Calculated properties

| Compound | System | Theory | Calculated largest spacing between adjacent energy levels near the Fermi level [eV] | Calculated highest occupied to lowest unoccupied eigenvalue gap [eV] |
|---|---|---|---|---|
| layered hexagonal MgMoN2 | Br replacing N, substituted fraction x = 1/16 | r2SCAN | 0.202 | 0.000 |